{"compound": "Zn3CdS3Se", "space_group": "Pm", "method": "PET-MAD-S 1.6 (machine-learned potential)", "unit cell volume [Å³]": 173.9, "number of atoms in the cell": 8}
{"compound": "CaSiAs2S6", "space_group": "P2_1", "method": "r2SCAN", "cell volume V (20 atoms) [Å³]": 505.0}
{"compound": "PtPd3S4", "space_group": "P4_2/m", "method": "r2SCAN", "unit cell volume [Å³]": 277.0, "number of atoms in the cell": 16}
{"compound": "CuSbSe", "space_group": "Cm", "method": "r2SCAN", "unit cell volume (12 atoms) [Å³]": 314.2}
{"compound": "LiRbO", "space_group": "P2_1/m", "method": "r2SCAN+rVV10", "cell volume [Å³]": 102.7, "number of formula units Z": 2}
{"compound": "SnZnSbP", "space_group": "Cc", "method": "HSE06", "conventional cell volume [Å³]": 429.6, "number of formula units Z": 4}
{"compound": "Sn2Al2Ba3", "space_group": "Immm", "method": "r2SCAN", "unit cell volume [Å³]": 505.4, "number of atoms in the cell": 14}
{"compound": "La3O", "space_group": "P6_322", "method": "r2SCAN", "conventional cell volume [Å³]": 223.5, "number of formula units Z": 2}
{"compound": "CaBaGe", "space_group": "Pnma", "method": "HSE06", "unit cell volume [Å³]": 404.8, "number of formula units Z": 4}
{"compound": "MgZrIrAl", "space_group": "F-43m", "method": "r2SCAN", "unit cell volume [Å³]": 265.0, "number of atoms in the cell": 16}
{"compound": "Al2NP", "space_group": "P3m1", "method": "r2SCAN", "volume of the unit cell [Å³]": 59.77, "number of formula units Z": 1}
{"compound": "YLiI4", "space_group": "P2/m", "method": "PET-OMat-S+D3(BJ) (machine-learned potential)", "volume of the conventional unit cell (6 atoms) [Å³]": 215.3}
{"compound": "Al3Sc9O2", "space_group": "P-3m1", "method": "PBEsol", "unit cell volume [Å³]": 249.5, "number of atoms in the cell": 14}
{"compound": "SnZnMo2Ta4", "space_group": "Pmmm", "method": "r2SCAN", "cell volume V (Z = 1) [Å³]": 137.3, "volume per atom [Å³]": 17.16}
{"compound": "zinc aluminate spinel", "method": "MACE-MPA-0+D3(BJ) (machine-learned potential)", "conventional cell volume [Å³]": 536.7, "number of formula units Z": 8}
{"compound": "TiCu4S4", "space_group": "I-42m", "method": "PET-OMAD-S+D3(BJ) (machine-learned potential)", "volume of the unit cell (18 atoms) [Å³]": 288.5}
{"compound": "GeBiSb3Se7", "space_group": "P3m1", "method": "LDA", "volume of the unit cell (12 atoms) [Å³]": 301.6}
{"compound": "vacancy-ordered double perovskite cesium hexachlorostannate", "method": "MACE-MPA-0 (machine-learned potential)", "unit cell volume [Å³]": 1247, "number of formula units Z": 4}
{"compound": "indium fluoride", "space_group": "Cmcm", "method": "r2SCAN", "cell volume [Å³]": 860.2, "number of formula units Z": 12, "volume per atom [Å³]": 17.92}
{"compound": "yttrium orthoaluminate", "space_group": "Pmc2_1", "method": "LDA", "cell volume V (Z = 2) [Å³]": 105.2, "volume per atom [Å³]": 10.52}
{"compound": "Zn4TiZr5", "space_group": "P4/mmm", "method": "r2SCAN+rVV10", "unit cell volume [Å³]": 186.3, "number of formula units Z": 1, "volume per atom [Å³]": 18.63}
{"compound": "In3P2As", "space_group": "I-4m2", "method": "PBEsol", "cell volume V [Å³]": 314.0, "number of formula units Z": 2}
{"compound": "Pb2TeS", "space_group": "R-3m", "method": "PBE", "volume of the unit cell (hexagonal axes) [Å³]": 371.1, "number of formula units Z": 3}
{"compound": "CuIn3Cl4", "space_group": "I-42m", "method": "mBEEF", "unit cell volume [Å³]": 588.1, "number of atoms in the cell": 16, "volume per atom [Å³]": 36.76}